{"compound": "CdZn4Te5", "space_group": "P3m1", "method": "r²SCAN+rVV10", "energy of the nonpolar reference structure relative to the polar phase [meV/atom]": 145}